Simulation summary

Crystal, Symmetry, Method, Conventional cell volume (Z = 2) [Å³], Volume per atom [Å³]
HfNb3N4, "Imm2, #44", PET-OMat-S (machine-learned potential), 177.6, 11.10